Calculated properties

formula & space group & functional & result \\
\hline
Ba₃Pd₄Zn₂In₂ & P3̄m1, no. 164 & r2SCAN & volume of the unit cell (11 atoms) 294.7 Å³ \\
CuHg₂GaTe₃S & Cm, no. 8 & PET-OMAD-S+D3(BJ) (machine-learned potential) & volume of the unit cell 432.3 Å³; number of formula units Z 2 \\
AuMg₃ & P6₃/mmc, no. 194 & r2SCAN & unit-cell volume 150.6 Å³; number of formula units Z 2 \\
Pb₃Au₂Zn₂P₄ & P3̄m1, no. 164 & r2SCAN & unit cell volume (11 atoms) 239.7 Å³ \\
TiWCo₂Ge₂ & I4̄2d, no. 122 & r2SCAN & unit cell volume (24 atoms) 348.5 Å³; volume per atom 14.52 Å³ \\
Zn3PdGa2Al3 & P-62m & PBEsol & unit-cell volume 141.1 Å³; number of formula units Z 1 \\
CaAuAgSiGe & C222₁, no. 20 & r2SCAN & unit-cell volume 391.5 Å³; number of atoms in the cell 20; volume per atom 19.58 Å³ \\
Ti₂SiP₃ & P4̄m2, no. 115 & r2SCAN & cell volume 85.98 Å³; number of formula units Z 1; volume per atom 14.33 Å³ \\
B2 OsAl & - & SevenNet-l3i5 (machine-learned potential) & volume of the unit cell 27.52 Å³; number of atoms in the cell 2 \\
delafossite AgInO₂ & R3̄m, no. 166 & PBE & conventional cell volume (hexagonal axes) 184.0 Å³; number of formula units Z 3; volume per atom 15.33 Å³ \\
C4H5BrN2O & P-1 & r²SCAN+D3(BJ) & cell volume 282.9 Å³; number of formula units Z 2 \\
GaSeS & P1, no. 1 & rev-vdW-DF2 & unit cell volume 139.8 Å³; number of atoms in the cell 6 \\
TcAl₂ & I4/mmm, no. 139 & r2SCAN & unit cell volume (Z = 2) 85.86 Å³ \\
Sn₃Ge₇ & I4̄m2, no. 119 & PET-OMat-S (machine-learned potential) & unit-cell volume (20 atoms) 551.9 Å³ \\
Zr₅TiAl₃ & P6₃/mcm, no. 193 & r2SCAN & cell volume 361.4 Å³; number of atoms in the cell 18; volume per atom 20.08 Å³ \\
AuCu₂Zn & I4̄m2, no. 119 & r²SCAN+rVV10 & volume of the unit cell 106.7 Å³; number of atoms in the cell 8 \\